## Ge5SiC2 in R3m
SG4 results
cell volume V (hexagonal axes): 394.6 Å³
number of formula units Z: 3

## Ni3MoTe4 in P-43m, no. 215
r²SCAN results
unit cell volume (Z = 1): 189.4 Å³

## Cs2KSbBr6 in Fm-3m, no. 225
r2SCAN+rVV10 results
unit cell volume (40 atoms): 1584 Å³

## CuPt-ordered AlGaAs2 in R3m
PBEsol results
unit cell volume (hexagonal axes): 273.8 Å³
number of formula units Z: 3

## Cu2Be2GeO5 in P21/m, no. 11
r2SCAN+rVV10 results
volume of the conventional unit cell: 358.8 Å³
number of atoms in the cell: 40

## δ-V2O5 in C2/c
LAK results
cell volume: 291.7 Å³
number of atoms in the cell: 28

## KAgAl2F8 in Cmmm, no. 65
PBEsol results
unit cell volume: 302.5 Å³
number of atoms in the cell: 24

## KAlTeSe in C2/c
r2SCAN+rVV10 results
volume of the conventional unit cell: 2006 Å³
number of formula units Z: 16

## CuGaOTe in P3m1, no. 156
MACE-MPA-0 (machine-learned potential) results
cell volume V (Z = 1): 77.29 Å³

## CsRbIn2Br4 in C2, no. 5
HSE06 results
remark: doubtful: it relaxed to a cell whose proportions differ from the given one's by over 8%
unit cell volume: 690.7 Å³
number of atoms in the cell: 16

## SrCaI4 in P2/m
MACE-MPA-0+D3(BJ) (machine-learned potential) results
volume of the unit cell: 254.2 Å³
number of formula units Z: 1

## Ca2AgHgAs2 in P-6m2
r²SCAN results
unit-cell volume (Z = 1): 140.6 Å³